{"formula": "CoSbS3", "sg": "Pnma", "case": "Ni incorporated on the Sb sublattice (Ni_Sb)", "xc": "r2SCAN with HSE06 band edges", "transition level above valence band (0/-1) [eV]": 0.21, "transition level below conduction band (0/-1) [eV]": 0.84, "transition level above valence band (-1/-2) [eV]": 0.95, "transition level below conduction band (-1/-2) [eV]": 0.11}
{"formula": "Ag2GeS3", "sg": "Cc", "case": "Ge vacancy defect (Vac_Ge)", "xc": "HSE06 hybrid DFT", "remark": "further charges may be stable", "transition level above valence band (0/-2) [eV]": 1.22, "transition level below conduction band (0/-2) [eV]": 0.32}
{"formula": "La2Si2O7", "sg": "C2/m", "case": "interstitial O", "xc": "r2SCAN with HSE06 band edges", "transition level above valence band (-1/-2) [eV]": 2.96, "transition level below conduction band (-1/-2) [eV]": 3.26}
{"formula": "CuAl3P2Se2", "sg": "P-4m2", "case": "Mg incorporated on the Cu sublattice (Mg_Cu)", "xc": "HSE06 hybrid DFT", "transition level above valence band (+1/0) [eV]": 1.83, "transition level below conduction band (+1/0) [eV]": 0.08}
{"formula": "Cu2ScInO4", "sg": "P-3m1", "case": "H interstitial defect (H_i)", "xc": "HSE06 hybrid DFT", "transition level above valence band (+1/0) [eV]": 1.45, "transition level below conduction band (+1/0) [eV]": 0.66}
{"formula": "ordered Mg0.8Cd0.2S", "sg": "I-4m2", "case": "Al incorporated on the Mg sublattice (Al_Mg), Wyck. 4e, frac. coords [0, 0, 0.4]", "xc": "HSE06 hybrid DFT", "transition level above valence band (+1/0) [eV]": 3.65, "transition level below conduction band (+1/0) [eV]": 0.09}
{"formula": "zircon-type HfSiO4", "case": "N incorporated on the O sublattice neighboring Y incorporated on the Hf sublattice (N_O–Y_Hf)", "xc": "PBE0", "remark": "N_O–Y_Hf(+4) may not be converged; the host may rearrange around N_O–Y_Hf(+1); the host may rearrange around N_O–Y_Hf(+4)", "transition level above valence band (+4/+1) [eV]": 1.62}
{"formula": "ordered In0.875Ga0.125P", "sg": "F-43m", "case": "Mn incorporated on the Ga sublattice (Mn_Ga)", "xc": "r2SCAN+rVV10 with HSE06 band edges", "transition level above valence band (0/-1) [eV]": 0.18, "transition level below conduction band (0/-1) [eV]": 1.22}
{"formula": "TeO2", "sg": "Fdd2", "case": "F incorporated on the O sublattice (F_O)", "xc": "DD-RSH-CAM", "remark": "further charges may be stable", "transition level above valence band (+1/-1) [eV]": 3.47, "transition level below conduction band (+1/-1) [eV]": 2.02}
{"formula": "tetragonal BaTiO3", "sg": "P4mm", "case": "W incorporated on the Ba sublattice (W_Ba)", "xc": "DD-RSH-CAM", "remark": "By its imaginary polar vibration the perfect crystal would distort at 0 K, and these numbers are for the undistorted form", "transition level above valence band (+4/+3) [eV]": 2.35, "transition level below conduction band (+4/+3) [eV]": 1.99, "transition level above valence band (+3/+2) [eV]": 2.79, "transition level below conduction band (+3/+2) [eV]": 1.55}
{"formula": "GaTeCl", "sg": "Pnnm", "case": "N on Te's site", "xc": "r2SCAN+rVV10 with HSE06 band edges", "remark": "further charges may be stable", "transition level above valence band (0/-1) [eV]": 0.83, "transition level below conduction band (0/-1) [eV]": 2.20}
{"formula": "HgCd2Te2Se", "sg": "Cmc21", "case": "Li on Hg's site", "xc": "DD-RSH-CAM", "transition level above valence band (0/-1) [eV]": 0.03, "transition level below conduction band (0/-1) [eV]": 1.32}
{"formula": "YWB4", "sg": "Pbam", "case": "H interstitial defect (H_i)", "xc": "r2SCAN with HSE06 band edges", "transition level above valence band (+1/0) [eV]": 0.42, "transition level below conduction band (+1/0) [eV]": 0.01}
{"formula": "Sr3Al2As4", "sg": "C2/c", "case": "As antisite on the Al site (As_Al)", "xc": "HSE06 hybrid DFT", "remark": "further charges may be stable", "transition level above valence band (+2/+1) [eV]": 0.22, "transition level below conduction band (+2/+1) [eV]": 1.55, "transition level above valence band (+1/0) [eV]": 0.40, "transition level below conduction band (+1/0) [eV]": 1.38, "transition level above valence band (0/-2) [eV]": 1.33, "transition level below conduction band (0/-2) [eV]": 0.45}
{"formula": "diamond cubic Si", "sg": "Fd-3m", "case": "Pt on Si's site next to interstitial F", "xc": "r2SCAN meta-GGA", "transition level above valence band (+1/0) [eV]": 0.45, "transition level above valence band (0/-1) [eV]": 0.52}
{"formula": "BaTa6O16", "sg": "Amm2", "case": "Ba vacancy", "xc": "r2SCAN with HSE06 band edges", "remark": "By its imaginary polar vibration the perfect crystal would distort at 0 K, and these numbers are for the undistorted form", "transition level above valence band (-1/-2) [eV]": 0.36, "transition level below conduction band (-1/-2) [eV]": 3.33}